DFT results

According to r²SCAN, Bi6Sb3AsSe4 [#1] has a unit cell volume of 443.2 Å³ and a number of atoms in the cell of 14. According to N12, TiCu4Al3 [#123] has a unit cell volume (8 atoms) of 105.4 Å³. According to GGA-PBEsol, CoPd [#156] has a unit cell volume (8 atoms) of 101.7 Å³. At the HSE level, CuMg2AlS4 [I-4] shows a unit cell volume of 330.1 Å³ and a number of formula units Z of 2. At the GGA-PBEsol level, Cu7Au [#187] shows a unit cell volume of 97.34 Å³ and a number of atoms in the cell of 8. According to PET-OMat-S (machine-learned potential), CdGaAsSe [#160] has a unit cell volume (hexagonal axes, 12 atoms) of 319.5 Å³. At the r2SCANh level, Ca2CuO2F2 [#139] shows a unit cell volume (14 atoms) of 172.9 Å³. At the DFT-LDA level, Na2Ta2Se3S [#156] shows a unit cell volume of 148.7 Å³ and a number of atoms in the cell of 8. At the GGA-PBEsol level, Sr6AlInN6 [#174] shows a unit cell volume of 272.6 Å³ and a number of formula units Z of 1. According to GFN1-xTB (tight binding), Ga7NP6 [R3m] has a unit cell volume (hexagonal axes, 42 atoms) of 892.2 Å³. According to r²SCAN, Y6TeO12 [#148] has a unit cell volume (hexagonal axes, Z = 3) of 773.8 Å³. According to r²SCAN, Mg3Pd12Bi [#123] has a unit cell volume (16 atoms) of 251.0 Å³. According to GGA-PBE, Al3CuS3Te2 [#189] has a unit cell volume of 256.0 Å³ and a number of formula units Z of 1. At the PBE0 level, Tl3PaF8 [#140] shows a unit cell volume of 946.1 Å³, a number of formula units Z of 4 and a volume per atom of 19.71 Å³. According to r2SCAN+rVV10, Ca6IrSb2 [P-62m] has a unit cell volume (Z = 1) of 259.1 Å³ and a volume per atom of 28.79 Å³. At the Stillinger-Weber (force field) level, Zn2SSe [R3m] shows a unit cell volume (hexagonal axes) of 257.1 Å³ and a number of formula units Z of 3.